First-principles data

Calculations on YAg2ScSe4 [P2/m, no. 10] with r2SCAN meta-GGA (remark: has imaginary modes) yield a wavenumber of the most imaginary phonon mode of -13 cm⁻¹, a highest lattice vibrational frequency of 254 cm⁻¹ and a frequency of the uppermost LO branch as q → 0 of 254 cm⁻¹. With r2SCAN meta-GGA, we obtain for Zr3Ni4Bi2Sb2 [I-42m] a largest thickness-shear coupling k² of 0.1 %, a largest effective transverse piezoelectric coefficient of a clamped film of 0.12 C/m2 and a maximum harvesting FOM (e_31,f)²/(ε_0ε_r) of 0.07 GPa. Calculations on Y5InTe4 [I4/m, no. 87] with r2SCAN+rVV10 yield an orbital-resolved DOS at E_F for Y 4d (eV⁻¹ per Y atom) of 0.58, an orbital-resolved DOS at E_F for In 5s (eV⁻¹ per In atom) of 0.005, an orbital-resolved DOS at E_F for In 5p (eV⁻¹ per In atom) of 0.23, an orbital-resolved DOS at E_F for Te 5s (eV⁻¹ per Te atom) of 0.004 and an orbital-resolved DOS at E_F for Te 5p (eV⁻¹ per Te atom) of 0.066. With r2SCAN+U, we obtain for Li3Fe2(PO4)3 [P21/c] a max. atomic-sphere spin moment m_s of 3.99 μB and an E(best non-AM order) − E(best AM order) of -3.7 meV per magnetic atom. Calculations on Cs2NbI5Br [I4mm, no. 107] with r2SCAN+rVV10 yield a mean atomic volume of 41 Å³/atom. Calculations on C18H12N6 [P-1, no. 2] with r2SCAN+rVV10 yield a distance to the convex hull of 233 meV/atom, a cohesion energy of 5.37 eV atom⁻¹ and a density of 1.53 g/cc. With r2SCAN meta-GGA, we obtain for Cr9CoB6 [I4/m, no. 87] (remark: metallic, and in good metals electrons carry most of the heat) a Pugh's ratio B/G of 1.07, a longitudinal wave speed c_L of 8.30 km s⁻¹, a S-wave velocity V_S of 5.36 km s⁻¹, a mean sound velocity v_m of 5.88 km s⁻¹, a Debye temperature T_D of 837 K and a minimum lattice thermal conductivity κ_min of 2.4 W/mK. With DFT (PBEsol), we obtain for Rh10SnGe5 [Pm, no. 6] (-1.5% biaxial strain parallel to (001)) a mean atomic volume of 14 Å³/atom. Calculations on ScCo2 [P6_3/mmc, no. 194] with r2SCAN meta-GGA yield a log-log slope of magnetic moment versus volume of 1.06 and a bulk modulus −V(∂P/∂V) of 136 GPa. With r2SCAN meta-GGA, we obtain for Zr5Ru4Rh [P4/mmm, no. 123] a DOS(E_F) of 0.37 per eV per atom. With HSE06 hybrid DFT, we obtain for Na2BeS2 [Ibam] a computed energy band gap of 4.6 eV. Calculations on LaZn3As3 [Pnma] with r2SCAN+rVV10 yield a magnetic moment of 0.0 Bohr magnetons per atom. With r2SCAN meta-GGA, we obtain for BaIrGa3 [Imma] an elastic constant C44 of 27.1 GPa, an elastic constant C55 of 95.1 GPa and an elastic constant C66 of 38.7 GPa. Calculations on InxGa1−xAs (x = 0.75)/In0.4375Al0.0625Ga0.5As0.875Sb0.125 (substrate: InP(001)) with HSE06 + SOC yield a conduction band offset ΔE_c (positive if lower in In0.75Ga0.25As) of 0.207 eV, a valence band offset ΔE_v (positive if lower in In0.4375Al0.0625Ga0.5As0.875Sb0.125) of -0.0704 eV, a computed band gap of In0.75Ga0.25As of 0.448 eV and a computed band gap of In0.4375Al0.0625Ga0.5As0.875Sb0.125 of 0.585 eV. With r2SCAN meta-GGA, we obtain for the Nb 3d XPS peak of tetragonal Nb5Ge3 (reference: niobium, in space group 229) a XPS binding energy referenced to E_F of 203.01 eV, a core-level shift of 0.71 eV, an initial-state CLS of 0.77 eV and a final-state contribution to the CLS of -0.06 eV. Calculations on Mg2NbPd3 [P4/mmm] (+1% biaxial strain in the (100) plane) with DFT (PBEsol) yield a lowest zone-centre optic mode frequency (negative when imaginary) of 80.42 cm⁻¹. With r2SCAN+rVV10, we obtain for Fm-3m NdS(100) on F-43m CdSe(100) a shortest interatomic distance across the interface of 2.90 Å and an interface dipole of -1.65 eV. With r2SCAN+rVV10, we obtain for Na2AuBi [Cmcm, no. 63] a shear modulus of 14.3 GPa, a Young's modulus E of 36.7 GPa, a Poisson's ratio of 0.28, a density of 7.21 g/cc, a bulk modulus −V(∂P/∂V) of 27.8 GPa and a universal elastic anisotropy (A_U) of 1.7. With r2SCAN shifted to the HSE06 gap + SOC, we obtain for Bi3GaS6 [Cmc2_1, no. 36] a refractive index n (λ → ∞) of 3.46, a clamped-ion dielectric permittivity ε(∞) of 12.0, a refractive index at a wavelength of 589 nm of 4.58, a Δn (long-wavelength limit) of 0.089, an optical birefringence at 589 nm of 0.102 and an energy at which direct absorption first reaches 1 per micrometre of 1.68 eV. Calculations on KTaO3 [Fd-3m] with DD-RSH-CAM with spin-orbit coupling yield a computed excess of the smallest direct bandgap over the fundamental bandgap at the DD-RSH-CAM level of 0.25 eV. With vdW-DF3-opt1, we obtain for AlBN2 [Pmn2_1, no. 31] a computed energy band gap of 4.2 eV. Calculations on BaHf4Se8 [R-3m, no. 166] with r2SCAN+rVV10 yield an intensity reflection coefficient at 450 nm of 32 %, an intensity reflection coefficient at 550 nm of 31 %, an intensity reflection coefficient at 633 nm of 23 % and an intensity reflection coefficient at 650 nm of 21 %. With r2SCAN meta-GGA, we obtain for YCo2RuGa4 [R-3m, no. 166] an ω_p of 2.82 eV, a root-mean-square Fermi velocity of 3.43 ×10⁵ m/s, a figure of merit ρ_0λ of 22.5 ×10⁻¹⁶ Ω m², a smallest intraband plasma frequency of 1.58 eV, a maximum plasma frequency of 3.27 eV and a resistivity scaling figure of merit ρλ for the best axis of 17.1 ×10⁻¹⁶ Ω m². With r2SCAN+rVV10, we obtain for Ca3DyBi3 [Cc] an effective mass of holes in the b direction of 0.24 mₑ, a m* of holes at 3° from the a-axis of 0.25 mₑ and a m_h* (3° from c*) of 0.27 mₑ. Calculations on Y3IrO6 [R-3] with derived from G₀W₀@HSE06 yield a band gap increase from HSE06 to G0W0 of 0.81 eV. With r2SCAN + SOC, we obtain for CB electrons in NaInSe2 [R-3m, no. 166] a thermopower at 600 K for a doping level of 1e+18 cm⁻³ of -559 μV K⁻¹, a thermopower at 600 K for a doping level of 1e+19 cm⁻³ of -362 μV K⁻¹, a thermopower at 600 K for a doping level of 1e+20 cm⁻³ of -177 μV K⁻¹ and a thermopower at 600 K for a doping level of 1e+21 cm⁻³ of -57 μV K⁻¹. Calculations on amorphous Co81Ta19 with r2SCAN meta-GGA (remark: a learned potential made the glass; this method failed its lab check) yield a κ_lat at T = 300 K of 0.66 W/mK. Calculations on La2Pt4GeAs3 [P-4m2, no. 115] with r2SCAN meta-GGA yield an imaginary part of the dielectric constant due to interband transitions at 3 eV of 12 and an imaginary part of the dielectric constant due to interband transitions at 5 eV of 8.3. With r2SCAN meta-GGA, we obtain for the (110) surface of Cu3AsS4 [Pmn2_1, no. 31] a surface energy γ of 0.3 J m⁻². Calculations on RaCuSi2O6 [I4/mmm, no. 139] with r2SCAN meta-GGA yield a distance to the convex hull of 0.0 meV/atom, a cohesion energy of 5.85 eV atom⁻¹, a density of 5.11 g/cc and a formation enthalpy with spin-orbit coupling of -2.671 eV atom⁻¹. With r2SCAN+rVV10 with HSE06 band edges, we obtain for K on Ba's site in Ba2CaAl2As4 [C2/m] (in the growth that favours it most) a formation energy at the VBM for charge state 0 of 0.32 eV and a formation energy at the VBM for charge state -1 of 0.36 eV. Calculations on NaMgScWO6 [P2_1, no. 4] with r2SCAN meta-GGA yield a computed energy band gap of 4.0 eV.